{"compound": "Ag1 Hf3 Mn2", "space_group": "P4/mmm", "method": "HSE", "unit cell volume (Z = 1) [Å³]": 103.3}
{"compound": "Nb1 Ru1", "space_group": "R-3m", "method": "GGA-PBEsol", "unit cell volume (hexagonal axes) [Å³]": 92.84, "number of formula units Z": 3, "volume per atom [Å³]": 15.47}
{"compound": "Co4Pt2Ni", "space_group": "C2/m", "method": "MACE-MPA-0 (machine-learned potential)", "unit cell volume [Å³]": 176.1, "number of atoms in the cell": 14}
{"compound": "TaNi2Al2Ge", "space_group": "I4/mmm", "method": "HISS+SOC", "unit cell volume [Å³]": 315.0, "number of atoms in the cell": 24}
{"compound": "Bi3 Cl3 O4 Sr1", "space_group": "I4mm", "method": "HSE06+D3", "unit cell volume (22 atoms) [Å³]": 400.0}
{"compound": "NiAs-type TiAs", "space_group": "P6₃/mmc", "method": "GGA-PBEsol", "unit cell volume [Å³]": 68.33, "number of formula units Z": 2, "volume per atom [Å³]": 17.08}
{"compound": "Ge1 Ir1 Ni1", "space_group": "P4/nmm", "method": "AM05", "unit cell volume (Z = 2) [Å³]": 78.10}
{"compound": "Cu2MgGeTe4", "space_group": "I-42m", "method": "r2SCANh", "unit cell volume (16 atoms) [Å³]": 453.4}